Ba2RhGa3 in P63/mmc, No. 194 by r2SCAN => volume of the unit cell (12 atoms) 294.4 Å³
germanium difluoride (GeF2) in P42/mnm, No. 136 by rev-vdW-DF2 => unit cell volume 95.04 Å³, number of atoms in the cell 6
CaMg2F6 in Pnma, No. 62 by HSE06 => conventional cell volume (Z = 4) 431.6 Å³, volume per atom 11.99 Å³
TmMgAg2Al2 in C2221, No. 20 by r2SCAN => unit cell volume 452.6 Å³, number of formula units Z 4
NiNb2S6 in C2/m by rVV10 => unit-cell volume 350.1 Å³, number of formula units Z 2
Na6TePo2 in Immm, No. 71 by PBEsol => unit cell volume 600.1 Å³, number of formula units Z 2, volume per atom 33.34 Å³
ordered Hf1.5Ti0.5Ge in Fmm2, No. 42 by rev-vdW-DF2 => volume of the unit cell 447.4 Å³, number of atoms in the cell 24
Sc2TaFe in P4mm, No. 99 by r2SCAN => conventional cell volume (4 atoms) 77.16 Å³
Nb3V2O8 in P-1, No. 2 by r2SCAN => unit-cell volume 289.9 Å³, number of formula units Z 2, volume per atom 11.15 Å³
ZrTi2Bi in Cmcm by r2SCAN => cell volume V 334.4 Å³, number of formula units Z 4
SrTiO3 in P4mm by rigid-ion Morse (force field) (remark: doubtful) => cell volume V (5 atoms) 60.36 Å³
Cd2InGaAl2O8 in Pm by PBE => cell volume V 169.0 Å³, number of atoms in the cell 14
rock-salt lead sulfide by MACE-MPA-0 (machine-learned potential) => conventional cell volume 218.1 Å³, number of atoms in the cell 8
La7Cu16ZrO32 in P1, No. 1 by r2SCAN+U => unit cell volume (Z = 1) 660.8 Å³
Sc4SbI5 in C2/m, No. 12 by PBEsol => unit cell volume 593.6 Å³, number of atoms in the cell 20, volume per atom 29.68 Å³
Cu2Al in P-3m1, No. 164 by r2SCAN+D3(BJ)-ATM => volume of the unit cell (6 atoms) 73.12 Å³